First-principles data

Q: What does r²SCAN+rVV10 give for RbNa<sub>2</sub>PmI<sub>6</sub> [R3]?
A: The E(VB) − E(VB−1) is 0.00 eV.

Q: What does LDA give for Mn<sub>2</sub>NiGe [P4/mmm]?
A: The lowest optical phonon frequency at Γ (imaginary shown as negative) is 163.0 cm⁻¹.